Q: What does r2SCAN+rVV10 give for the HfO<sub>2</sub>(111) (baddeleyite type)/Rh(001) interface?
A: The vertical distance across the interface is 1.52 Å.

Q: What does r2SCAN+rVV10 give for the Al<sub>2</sub>O<sub>3</sub>(11−20) (corundum type)/Al<sub>3</sub>Sc(111) interface?
A: The vertical distance across the interface is 1.70 Å.

Task: estimate the r2SCAN+rVV10 result for the wolframite-type InTaO<sub>4</sub>(010)/Pd(111) interface.
Answer: vertical distance across the interface 2.05 Å

Task: estimate the r2SCAN+rVV10 result for the HfO<sub>2</sub>(110) (polar orthorhombic hafnia type)/Mo(110) interface.
Answer: vertical distance across the interface 1.76 Å

Q: What does r2SCAN+rVV10 give for the rock salt-type SrO(001)/Ag(001) interface?
A: The vertical distance across the interface is 2.75 Å.

Q: What does r2SCAN+rVV10 give for the rock salt-type LiF(001)/Ce(111) interface?
A: The vertical distance across the interface is 2.91 Å.

Q: What does r2SCAN+rVV10 give for the Sr-terminated orthorhombic perovskite-type SrHfO<sub>3</sub>(101)/Re(0001) interface?
A: The vertical distance across the interface is 2.63 Å.

Task: estimate the r2SCAN+rVV10 result for the CrB-type YSi(111)/Ir(111) interface.
Answer: vertical distance across the interface 1.88 Å

Task: estimate the r2SCAN+rVV10 result for Rh(001) on LaAlO3(10−14) (rhombohedral perovskite structure).
Answer: vertical distance across the interface 1.75 Å

Task: estimate the r2SCAN+rVV10 result for the Ca-terminated orthorhombic perovskite-type CaSnO<sub>3</sub>(010)/CuPd(110) interface.
Answer: vertical distance across the interface 2.39 Å

Task: estimate the r2SCAN+rVV10 result for the B-type pentoxide-type Ta<sub>2</sub>O<sub>5</sub>(100)/TiN(001) interface.
Answer: vertical distance across the interface 2.07 Å

Task: estimate the r2SCAN+rVV10 result for Pd(001) on Ti-ended PbTiO3(100) (tetragonal perovskite structure).
Answer: vertical distance across the interface 2.07 Å